Calculated properties

C15 LuRh2 (Fd-3m) / r²SCAN / electron-phonon resistivity at 300 K 26.0 μΩ-cm
TiWGe (I4mm) / r²SCAN / electron-phonon resistivity at 300 K 49.0 μΩ-cm
scandium titanium nitride ScTi2N3 (P-3m1) / GGA-PBEsol / electron-phonon resistivity at 300 K 21.2 μΩ-cm
AgCuZn2 intermetallic (I4/mmm) / GGA-PBEsol / electron-phonon resistivity at 300 K 4.4 μΩ-cm
Ti3Cu4Ge2 (P-62m) / GGA-PBEsol (remark: doubtful) / electron-phonon resistivity at 300 K 93.8 μΩ-cm
beta-ZrSi (Cmcm) / r²SCAN / electron-phonon resistivity at 300 K 13.0 μΩ-cm [experiment: ZrSi (phase not stated): resistivity 49 μΩ cm (298 K)]
CaLaIr intermetallic (P3m1), on the lattice of SrLaIr / r²SCAN / electron-phonon resistivity at 300 K 54.8 μΩ-cm
TaW intermetallic (P21/m) / PBEsol+SOC / electron-phonon resistivity at 300 K 7.6 μΩ-cm
scandium cobalt silicide Sc5Co4Si10 (P4/mbm) / GGA-PBEsol / electron-phonon resistivity at 300 K 71.0 μΩ-cm
BaCa2Ag2Sn2 intermetallic (R-3m) / PBEsol+SOC / electron-phonon resistivity at 300 K 60.0 μΩ-cm
zirconium titanium hafnium nitride ZrTiHfN3 (Imm2) / GGA-PBEsol / electron-phonon resistivity at 300 K 19.2 μΩ-cm
tantalum silicide TaSi2 (I4/mmm) / PBEsol+SOC / electron-phonon resistivity at 300 K 10.0 μΩ-cm [experiment: TaSi2 (P6222): resistivity 38 μΩ cm (bulk material, depends strongly on preparation)]
π-phase Mg3FeAl9Si5 / r²SCAN / electron-phonon resistivity at 300 K 50.0 μΩ-cm
molybdenum gallium carbide Mo2GaC (R3m) / r²SCAN / electron-phonon resistivity at 300 K 18.6 μΩ-cm
AuAg2Zn intermetallic (I-4m2), on the lattice of AuCu2Zn / GGA-PBEsol / electron-phonon resistivity at 300 K 2.9 μΩ-cm
LuY4 (I4/m), on the lattice of LaY4 / GGA-PBEsol / electron-phonon resistivity at 300 K 46.4 μΩ-cm
PrAuAl intermetallic (Pnma) / r²SCAN / electron-phonon resistivity at 300 K 87.0 μΩ-cm
Ir (P63/mmc) / r²SCAN / electron-phonon resistivity at 300 K 8.0 μΩ-cm [experiment: Ir (cubic, Fm-3m): resistivity 4.7 μΩ cm (273 K)]
Ca2Ga3Al intermetallic (Cm) / r²SCAN / electron-phonon resistivity at 300 K 33.4 μΩ-cm
Sc3RuGaAl2Ge2 (Amm2) / GGA-PBEsol (remark: doubtful) / electron-phonon resistivity at 300 K 46.1 μΩ-cm
Sc2ZrMg intermetallic (Pmmm) / GGA-PBEsol / electron-phonon resistivity at 300 K 78.8 μΩ-cm
Ba2MgPd intermetallic (R3m) / r²SCAN / electron-phonon resistivity at 300 K 50.6 μΩ-cm
LaHf2Ir2 intermetallic (I4/mmm) / PBEsol+SOC / electron-phonon resistivity at 300 K 50.0 μΩ-cm
LaPd2Si2 (I4/mmm) / r²SCAN / electron-phonon resistivity at 300 K 17.0 μΩ-cm